First-principles data

With r2SCAN+rVV10, we obtain for K<sub>3</sub>Ag<sub>2</sub>Br<sub>7</sub> [I4/mmm] an unscreened free-carrier plasma energy ħω_p of 2.43 eV, a lowest bare plasma energy over all polarisations of 0.31 eV, a lowest plasmon energy of 1.71 eV, a transparency window width above the plasmon energy of 0.00 eV, a plasmonic FOM (−Re ε/Im ε) at 633 nm of 0.16 and a solar absorptance of an opaque sample of 65 %.
With r2SCAN, we obtain for MgAuAl<sub>2</sub> [Cmcm] an unscreened free-carrier plasma energy ħω_p of 6.03 eV, a lowest bare plasma energy over all polarisations of 4.68 eV, a solar absorptance of an opaque sample of 36 %, a luminous transmittance T<sub>lum</sub> for a 10 nm thin film of 15 % and a mean ε2 over 800–2500 nm (interband only, no Drude term) of 24.
Calculations on Sc<sub>4</sub>SnC<sub>2</sub>Bi [P-6m2] with r2SCAN yield an unscreened free-carrier plasma energy ħω_p of 4.43 eV, a lowest bare plasma energy over all polarisations of 1.06 eV, a lowest plasmon energy of 13.91 eV, a solar absorptance of an opaque sample of 46 % and a hyperbolic bandwidth of 0.19 eV.
Calculations on Sc<sub>2</sub>Pt<sub>5</sub>Al [Pbam] with r2SCAN yield an unscreened free-carrier plasma energy ħω_p of 2.96 eV, a lowest bare plasma energy over all polarisations of 2.59 eV, a lowest plasmon energy of 12.58 eV, a solar absorptance of an opaque sample of 43 %, a luminous transmittance T<sub>lum</sub> for a 10 nm thin film of 14 % and a hyperbolic bandwidth of 0.00 eV.
With r2SCAN, we obtain for Au<sub>6</sub>Zn<sub>8</sub>Ge [R-3] an unscreened free-carrier plasma energy ħω_p of 5.16 eV, a lowest bare plasma energy over all polarisations of 4.22 eV, a lowest plasmon energy of 11.55 eV, a plasmonic FOM (−Re ε/Im ε) at 633 nm of 0.70, a solar absorptance of an opaque sample of 29 % and a luminous transmittance T<sub>lum</sub> for a 10 nm thin film of 21 %.
With r2SCAN, we obtain for SrCu<sub>3</sub>Si [Imma] an unscreened free-carrier plasma energy ħω_p of 3.86 eV, a lowest bare plasma energy over all polarisations of 3.48 eV, a lowest plasmon energy of 12.20 eV, a plasmonic FOM (−Re ε/Im ε) at 633 nm of 0.40, a solar absorptance of an opaque sample of 41 % and a luminous transmittance T<sub>lum</sub> for a 10 nm thin film of 30 %.
Calculations on Hf<sub>4</sub>Rh<sub>3</sub>Zn [I4/mmm] with r2SCAN yield an unscreened free-carrier plasma energy ħω_p of 3.98 eV, a lowest bare plasma energy over all polarisations of 3.76 eV, a lowest plasmon energy of 14.82 eV, a plasmonic FOM (−Re ε/Im ε) at 633 nm of 0.23, a solar absorptance of an opaque sample of 42 % and a luminous transmittance T<sub>lum</sub> for a 10 nm thin film of 37 %.
With r2SCAN, we obtain for La<sub>2</sub>Pd<sub>2</sub>In [Immm] an unscreened free-carrier plasma energy ħω_p of 3.71 eV, a lowest bare plasma energy over all polarisations of 3.55 eV, a lowest plasmon energy of 10.76 eV, a plasmonic FOM (−Re ε/Im ε) at 633 nm of 0.23, a solar absorptance of an opaque sample of 44 % and a luminous transmittance T<sub>lum</sub> for a 10 nm thin film of 33 %.
With r2SCAN, we obtain for Sr2Ir2GaSi [P4mm] an unscreened free-carrier plasma energy ħω_p of 3.19 eV, a lowest bare plasma energy over all polarisations of 3.13 eV, a lowest plasmon energy of 0.67 eV, a transparency window width above the plasmon energy of 0.00 eV, a plasmonic FOM (−Re ε/Im ε) at 633 nm of 0.04 and a solar absorptance of an opaque sample of 51 %.
Calculations on Y<sub>3</sub>Rh<sub>2</sub>Cu [P-3m1] with r2SCAN yield an unscreened free-carrier plasma energy ħω_p of 4.41 eV, a lowest plasmon energy of 11.64 eV, a plasmonic FOM (−Re ε/Im ε) at 633 nm of 0.48, a solar absorptance of an opaque sample of 40 %, a luminous transmittance T<sub>lum</sub> for a 10 nm thin film of 43 % and a hyperbolic bandwidth of 0.00 eV.
With r2SCAN, we obtain for BaPdCuSi<sub>2</sub> [I-4m2] an unscreened free-carrier plasma energy ħω_p of 4.90 eV, a lowest bare plasma energy over all polarisations of 4.59 eV, a lowest plasmon energy of 12.77 eV, a plasmonic FOM (−Re ε/Im ε) at 633 nm of 0.39, a solar absorptance of an opaque sample of 44 % and a luminous transmittance T<sub>lum</sub> for a 10 nm thin film of 49 %.
Calculations on Nb<sub>6</sub>C<sub>3</sub>N [R3] with r2SCAN yield an unscreened free-carrier plasma energy ħω_p of 3.27 eV, a lowest bare plasma energy over all polarisations of 3.02 eV, a lowest plasmon energy of 19.77 eV, a solar absorptance of an opaque sample of 43 %, a luminous transmittance T<sub>lum</sub> for a 10 nm thin film of 19 % and a hyperbolic bandwidth of 0.00 eV.
Calculations on Y<sub>3</sub>Mg<sub>3</sub>ZnGa<sub>2</sub> [P-62m] with r2SCAN yield an unscreened free-carrier plasma energy ħω_p of 2.82 eV, a lowest bare plasma energy over all polarisations of 1.89 eV, a lowest plasmon energy of 12.89 eV, a plasmonic FOM (−Re ε/Im ε) at 633 nm of 0.08, a solar absorptance of an opaque sample of 39 % and a luminous transmittance T<sub>lum</sub> for a 10 nm thin film of 18 %.
Calculations on Zn<sub>4</sub>Ga [C2/m] with r2SCAN yield an unscreened free-carrier plasma energy ħω_p of 9.27 eV, a lowest bare plasma energy over all polarisations of 6.93 eV, a lowest plasmon energy of 12.49 eV, a plasmonic FOM (−Re ε/Im ε) at 633 nm of 0.52, a solar absorptance of an opaque sample of 21 % and a luminous transmittance T<sub>lum</sub> for a 10 nm thin film of 10 %.
Calculations on Y2Zn5Ge [Cmcm] with r2SCAN yield an unscreened free-carrier plasma energy ħω_p of 3.31 eV, a lowest bare plasma energy over all polarisations of 2.08 eV, a lowest plasmon energy of 13.95 eV, a plasmonic FOM (−Re ε/Im ε) at 633 nm of 0.06, a solar absorptance of an opaque sample of 43 % and a luminous transmittance T<sub>lum</sub> for a 10 nm thin film of 25 %.
Calculations on YRhZn [Cmcm] with r2SCAN yield an unscreened free-carrier plasma energy ħω_p of 4.19 eV, a lowest bare plasma energy over all polarisations of 3.32 eV, a lowest plasmon energy of 13.11 eV, a solar absorptance of an opaque sample of 42 %, a luminous transmittance T<sub>lum</sub> for a 10 nm thin film of 30 % and a hyperbolic bandwidth of 0.00 eV.
Calculations on ZrCoZnAl [F-43m] with r2SCAN yield an unscreened free-carrier plasma energy ħω_p of 1.77 eV, a lowest plasmon energy of 16.24 eV, a solar absorptance of an opaque sample of 46 %, a luminous transmittance T<sub>lum</sub> for a 10 nm thin film of 21 % and a mean ε2 over 800–2500 nm (interband only, no Drude term) of 32.
With r2SCAN, we obtain for BaCo<sub>2</sub>Si<sub>2</sub> [I4/mmm] an unscreened free-carrier plasma energy ħω_p of 3.01 eV, a lowest bare plasma energy over all polarisations of 2.68 eV, a lowest plasmon energy of 12.81 eV, a solar absorptance of an opaque sample of 51 %, a luminous transmittance T<sub>lum</sub> for a 10 nm thin film of 41 % and a hyperbolic bandwidth of 0.00 eV.
With r2SCAN, we obtain for GdRh2B2C [I4/mmm] an unscreened free-carrier plasma energy ħω_p of 4.63 eV, a lowest bare plasma energy over all polarisations of 4.18 eV, a lowest plasmon energy of 14.74 eV, a solar absorptance of an opaque sample of 45 %, a luminous transmittance T<sub>lum</sub> for a 10 nm thin film of 24 % and a hyperbolic bandwidth of 0.00 eV.
With r2SCAN, we obtain for Y<sub>4</sub>Rh<sub>2</sub>Ir [R-3m] an unscreened free-carrier plasma energy ħω_p of 3.63 eV, a lowest bare plasma energy over all polarisations of 3.56 eV, a lowest plasmon energy of 11.20 eV, a plasmonic FOM (−Re ε/Im ε) at 633 nm of 0.37, a solar absorptance of an opaque sample of 44 % and a luminous transmittance T<sub>lum</sub> for a 10 nm thin film of 35 %.
With r2SCAN, we obtain for LaZn<sub>3</sub>Ge<sub>2</sub> [C2/m] an unscreened free-carrier plasma energy ħω_p of 3.93 eV, a lowest bare plasma energy over all polarisations of 3.53 eV, a lowest plasmon energy of 13.65 eV, a plasmonic FOM (−Re ε/Im ε) at 633 nm of 0.01, a solar absorptance of an opaque sample of 39 % and a luminous transmittance T<sub>lum</sub> for a 10 nm thin film of 19 %.
Calculations on Ti<sub>6</sub>Co<sub>2</sub>Ir [Immm] with r2SCAN yield an unscreened free-carrier plasma energy ħω_p of 1.65 eV, a lowest plasmon energy of 15.86 eV, a solar absorptance of an opaque sample of 41 %, a luminous transmittance T<sub>lum</sub> for a 10 nm thin film of 15 %, a hyperbolic bandwidth of 0.00 eV and a mean ε2 over 800–2500 nm (interband only, no Drude term) of 44.
With r2SCAN, we obtain for IrGe<sub>2</sub> [C2/m] an unscreened free-carrier plasma energy ħω_p of 3.96 eV, a lowest bare plasma energy over all polarisations of 2.87 eV, a lowest plasmon energy of 20.25 eV, a solar absorptance of an opaque sample of 52 %, a luminous transmittance T<sub>lum</sub> for a 10 nm thin film of 24 % and a hyperbolic bandwidth of 0.14 eV.
With r2SCAN, we obtain for Ti<sub>2</sub>TaBi [P4/mmm] an unscreened free-carrier plasma energy ħω_p of 3.88 eV, a lowest bare plasma energy over all polarisations of 3.54 eV, a lowest plasmon energy of 17.74 eV, a solar absorptance of an opaque sample of 44 %, a luminous transmittance T<sub>lum</sub> for a 10 nm thin film of 19 % and a hyperbolic bandwidth of 0.00 eV.